First-principles data

La5Sn3As in P63/mcm by r2SCAN -> principal EFG component Vzz at the Sn site 10.8 ×10²¹ V/m², EFG asymmetry parameter η at the Sn site 0.01, principal EFG component Vzz at the As site -2.57 ×10²¹ V/m², EFG asymmetry parameter η at the As site 0.00, abs(CQ) for As 19.3 MHz, position of the highest-frequency peak in the arsenic NQR spectrum 9.67 MHz
Sr2PtH6 in Cmce by r2SCAN -> principal EFG component Vzz at the Sr site 0.64 ×10²¹ V/m², EFG asymmetry parameter η at the Sr site 0.15, abs(CQ) for Sr 4.72 MHz, position of the highest-frequency peak in the strontium NQR spectrum 0.786 MHz
AgMgUS4 in Imma by r2SCAN -> principal EFG component Vzz at the Ag site -6.02 ×10²¹ V/m², EFG asymmetry parameter η at the Ag site 0.02, principal EFG component Vzz at the Mg site 0.50 ×10²¹ V/m², EFG asymmetry parameter η at the Mg site 0.22, abs(CQ) for Mg 2.39 MHz, position of the highest-frequency peak in the magnesium NQR spectrum 0.709 MHz
RbNpN2 in C2/m by r2SCAN -> principal EFG component Vzz at the Rb site -12.8 ×10²¹ V/m², EFG asymmetry parameter η at the Rb site 0.30, abs(CQ) for Rb 41.4 MHz, position of the highest-frequency peak in the rubidium NQR spectrum 21.0 MHz, principal EFG component Vzz at the N site -0.74 ×10²¹ V/m², EFG asymmetry parameter η at the N site 0.59
Ag3Ge5P6 in I-43m by r2SCAN -> principal EFG component Vzz at the Ag site 10.1 ×10²¹ V/m², EFG asymmetry parameter η at the Ag site 0.32, principal EFG component Vzz at the P site -4.81 ×10²¹ V/m², EFG asymmetry parameter η at the P site 0.62
CuIrSiS4 in Imma by r2SCAN -> principal EFG component Vzz at the Cu site 0.34 ×10²¹ V/m², abs(CQ) for Cu 1.83 MHz, position of the highest-frequency peak in the copper NQR spectrum 0.917 MHz, principal EFG component Vzz at the Si site -2.41 ×10²¹ V/m², EFG asymmetry parameter η at the Si site 0.08
Mo2Rh5Pt2 in C2/m by r2SCAN -> principal EFG component Vzz at the Mo site 1.08 ×10²¹ V/m², abs(CQ) for Mo 0.577 MHz, position of the highest-frequency peak in the molybdenum NQR spectrum 0.165 MHz
Ti3Ni12Al in P4/mmm by r2SCAN -> principal EFG component Vzz at the Al site -0.05 ×10²¹ V/m², EFG asymmetry parameter η at the Al site 0.00, abs(CQ) for Al 0.176 MHz, position of the highest-frequency peak in the aluminum NQR spectrum 0.053 MHz
C11H12OS2 in P-1 by r²SCAN+rVV10 -> principal EFG component Vzz at the O site 12.7 ×10²¹ V/m², EFG asymmetry parameter η at the O site 0.32, abs(CQ) for O 7.84 MHz, position of the highest-frequency peak in the oxygen NQR spectrum 2.31 MHz
Rb3IrO4 in I4/mmm by r2SCAN -> principal EFG component Vzz at the O site -2.48 ×10²¹ V/m², abs(CQ) for O 1.54 MHz, position of the highest-frequency peak in the oxygen NQR spectrum 0.460 MHz
Rb3NaU3Se8 in C2/m by r²SCAN+rVV10 -> principal EFG component Vzz at the Na site 0.25 ×10²¹ V/m², EFG asymmetry parameter η at the Na site 0.21, abs(CQ) for Na 0.635 MHz, position of the highest-frequency peak in the sodium NQR spectrum 0.320 MHz
AgBiO3 in Cmmm by r2SCAN -> principal EFG component Vzz at the Bi site 17.1 ×10²¹ V/m², EFG asymmetry parameter η at the Bi site 0.73, abs(CQ) for Bi 174 MHz, position of the highest-frequency peak in the bismuth NQR spectrum 27.7 MHz